First-principles data

At the DFT-r2SCAN level, Ga3In4P6Sb (space group R3m, #160) shows a unit cell volume (hexagonal axes) of 1033 Å³ and a number of atoms in the cell of 42. At the r2SCAN+rVV10 level, Cu3PdSbSe5 (space group P4mm) shows a unit cell volume of 195.8 Å³ and a number of formula units Z of 1. According to DFT-PBEsol, Zr4C2AsSe (space group P-6m2, #187) has a unit cell volume of 127.9 Å³ and a number of formula units Z of 1. According to DFT-r2SCAN, SnFe2Zr (space group Fm-3m, #225) has a unit cell volume of 238.2 Å³, a number of atoms in the cell of 16 and a volume per atom of 14.89 Å³. At the r2SCAN+rVV10 level, Eu2SeF2 (space group P-3m1, #164) shows a unit cell volume (Z = 1) of 104.0 Å³. At the DFT-r2SCAN level, ZnMg2BN3 (space group P63/mmc, #194) shows a unit cell volume of 169.1 Å³ and a number of formula units Z of 2. According to DFT-PBEsol, HfTiN (space group Cmmm) has a unit cell volume (12 atoms) of 162.2 Å³ and a volume per atom of 13.52 Å³. According to r2SCAN+U, Cr8O21 (space group P-1) has a unit cell volume of 406.0 Å³, a number of atoms in the cell of 29 and a volume per atom of 14.00 Å³. According to DFT-r2SCAN, AlV6Ti (space group Amm2, #38) has a unit cell volume (Z = 2) of 233.0 Å³ and a volume per atom of 14.56 Å³. According to PET-OMat-S (machine-learned potential), BaSrZnAs2 (space group P3m1) has a unit cell volume of 150.8 Å³ and a number of atoms in the cell of 5. At the r2SCAN+rVV10 level, Pd2Mn3 (space group Pmmm, #47) shows a unit cell volume (Z = 2) of 145.8 Å³. At the DFT-r2SCAN level, Bi2ZnSr (space group I4/mmm, #139) shows a unit cell volume (Z = 4) of 480.2 Å³ and a volume per atom of 30.01 Å³.